Compound & Space group & Theory & Result \\
\hline
BGeLiO$_4$ & I-4 & r²SCAN & rms displacement at 298 K (Li, c) 0.126 Å; rms displacement at 298 K (Li, perpendicular to c) 0.098 Å; rms displacement at 298 K (Ge, c) 0.066 Å; rms displacement at 298 K (Ge, perpendicular to c) 0.061 Å; rms displacement at 298 K (B, c) 0.070 Å; rms displacement at 298 K (B, perpendicular to c) 0.068 Å \\
CASN (CaAlSiN$_3$) & P2$_1$ & r²SCAN & rms displacement at 298 K (Si, a) 0.055 Å; rms displacement at 298 K (Si, b) 0.052 Å; rms displacement at 298 K (Si, c) 0.053 Å; rms displacement at 298 K (N, a) 0.070 Å; rms displacement at 298 K (N, b) 0.065 Å; rms displacement at 298 K (N, c) 0.070 Å \\
AsNaS$_2$ & P2$_1$/c & r²SCAN & rms displacement at 298 K (Na, a) 0.171 Å; rms displacement at 298 K (Na, b) 0.160 Å; rms displacement at 298 K (Na, c) 0.152 Å; rms displacement at 298 K (As, a) 0.146 Å; rms displacement at 298 K (As, b) 0.126 Å; rms displacement at 298 K (As, c) 0.135 Å \\
potassium iron oxide K$_4$Fe$_2$O$_5$ & P2$_1$/c & r2SCAN+U & rms displacement at 298 K (O, a) 0.115 Å; rms displacement at 298 K (O, b) 0.109 Å; rms displacement at 298 K (O, c) 0.108 Å \\
EuLiPS$_4$ & I4$_1$/acd & r²SCAN & rms displacement at 298 K (S, c) 0.130 Å; rms displacement at 298 K (S, perpendicular to c) 0.124 Å \\
Ni$_2$SbTe$_2$ & P6$_3$/mmc & r2SCAN+rVV10 & rms displacement at 298 K (Ni, c) 0.095 Å; rms displacement at 298 K (Ni, perpendicular to c) 0.086 Å; rms displacement at 298 K (Sb, c) 0.099 Å; rms displacement at 298 K (Sb, perpendicular to c) 0.076 Å; rms displacement at 298 K (Te, c) 0.094 Å; rms displacement at 298 K (Te, perpendicular to c) 0.088 Å \\
yttrium oxytungstate (Y$_2$WO$_6$) & P2/c & r²SCAN & rms displacement at 298 K (Y, a) 0.068 Å; rms displacement at 298 K (Y, b) 0.064 Å; rms displacement at 298 K (Y, c) 0.064 Å; rms displacement at 298 K (W, a) 0.057 Å; rms displacement at 298 K (W, b) 0.052 Å; rms displacement at 298 K (W, c) 0.053 Å \\
orthorhombic dicobalt silicide & - & r²SCAN & rms displacement at 298 K (Co, a) 0.063 Å; rms displacement at 298 K (Co, b) 0.062 Å; rms displacement at 298 K (Co, c) 0.062 Å; rms displacement at 298 K (Si, a) 0.077 Å; rms displacement at 298 K (Si, b) 0.059 Å; rms displacement at 298 K (Si, c) 0.069 Å \\
SrMg2MoN4 & Pmn21 & r²SCAN & rms displacement at 298 K (Mo, a) 0.059 Å; rms displacement at 298 K (Mo, b) 0.066 Å; rms displacement at 298 K (Mo, c) 0.064 Å; rms displacement at 298 K (N, a) 0.081 Å; rms displacement at 298 K (N, b) 0.089 Å; rms displacement at 298 K (N, c) 0.086 Å \\
bismuth copper selenide BiCu$_3$Se$_4$ & Pmn2$_1$ & r²SCAN & rms displacement at 298 K (Bi, a) 0.146 Å; rms displacement at 298 K (Bi, b) 0.143 Å; rms displacement at 298 K (Bi, c) 0.127 Å; rms displacement at 298 K (Cu, a) 0.143 Å; rms displacement at 298 K (Cu, b) 0.142 Å; rms displacement at 298 K (Cu, c) 0.139 Å \\
C$_2$CaO$_6$V & R-3 & r2SCAN+U & rms displacement at 298 K (O, c) 0.116 Å; rms displacement at 298 K (O, perpendicular to c) 0.090 Å \\
Ba$_{2}$Li$_{2}$S$_{5}$U & C2/m, monoclinic & r²SCAN & rms displacement at 298 K (U, a) 0.091 Å; rms displacement at 298 K (U, b) 0.075 Å; rms displacement at 298 K (U, c) 0.089 Å; rms displacement at 298 K (S, a) 0.106 Å; rms displacement at 298 K (S, b) 0.097 Å; rms displacement at 298 K (S, c) 0.106 Å \\